With PBE+D3, we obtain for GaB3P4 (P-43m) (remark: doubtful: it includes the strain energy of another functional's geometry) an energy of mixing from BP and GaP in the F-43m structure of 222.2 meV/atom.